DFT results

Formula & Space group & Method & Result \\
\hline
Ca4Al6O13 & I-43m & DFT (r2SCAN) & conduction band edge slope dE_c/dT at 300 K with fixed lattice parameters -0.31 meV/K; CBM ZPR (fixed lattice) -185 meV; phonon-induced CBM shift at T = 300 K in a fixed cell -236 meV \\
Cu2ZnSiSe4 & Pmn21 & DFT (r2SCAN) & VBM shift per unit temperature at 300 K excluding lattice expansion -0.02 meV/K; fixed-lattice zero-point renormalisation of the valence band edge 15 meV; fixed-lattice ΔE$_{VBM}$(300 K) 6 meV \\